| formula | space group | case | functional | result |
|---|---|---|---|---|
| orthorhombic Pt4 Rh1 W1 | Pmmm | - | r2SCAN | elastic stiffness constant C<sub>11</sub> 466 GPa; elastic stiffness constant C<sub>12</sub> 233 GPa; elastic stiffness constant C<sub>13</sub> 154 GPa; elastic stiffness constant C<sub>22</sub> 416 GPa; elastic stiffness constant C<sub>23</sub> 223 GPa; elastic stiffness constant C<sub>33</sub> 474 GPa |
| orthorhombic Au1 Ga3 Y4 | Pmm2 | - | r2SCAN | average Bader volume of Y 17.5 Å3; average Bader volume of Au 33.9 Å3; average Bader volume of Ga 29.4 Å3 |
| pirquitasite (silver zinc tin sulfide) | I-4 | antimony substitutional on tin | r²SCAN with HSE06 band edges | unpaired electron count at charge +1 0.00; unpaired electron count at charge 0 1; unpaired electron count at charge -1 0.00 |
| tetragonal Al3 Ni1 Ru2 | P4/mmm | in the Ru<sub>2</sub>RhAl<sub>3</sub> lattice | PBEsol | density of states within about 0.2 eV of the Fermi energy 0.574 states/eV per atom |
| zinc-blende InAs | F-43m | Si on As's site, in the growth that favours it most | r²SCAN+rVV10 with HSE06 band edges | defect formation energy of the +1 charge state for E<sub>F</sub> at the valence band edge 1.94 eV; defect formation energy of the 0 charge state for E<sub>F</sub> at the valence band edge 1.27 eV; defect formation energy of the -1 charge state for E<sub>F</sub> at the valence band edge 1.29 eV |
| orthorhombic Hf1 Nb3 Ti1 | Cmcm | - | r2SCAN | intraband plasma frequency 4.72 eV; RMS Fermi velocity 3.25 ×10⁵ m/s; ρλ 7.74 ×10⁻¹⁶ Ω m²; smallest intraband plasma frequency 3.60 eV; largest principal value of ω<sub>p</sub> 5.19 eV; ρλ product along the best axis 6.31 ×10⁻¹⁶ Ω m² |
| orthorhombic B4 Ti1 V3 | Pmm2 | - | r2SCAN | avg. Bader charge (Ti) 1.40 e; avg. Bader charge (V) 1.04 e; avg. Bader charge (B) -1.13 e |
| orthorhombic Co3 Ga2 Mn1 | Cmmm | - | r2SCAN | Mn 3d electron count per atom (filled states) 5.7; barycentre of the filled part of the Mn 3d band referenced to the Fermi energy -2.39 eV; Co 3d electron count per atom (filled states) 7.9; barycentre of the filled part of the Co 3d band referenced to the Fermi energy -1.88 eV; Ga 4s electron count per atom (filled states) 1.1; barycentre of the filled part of the Ga 4s band referenced to the Fermi energy -7.56 eV |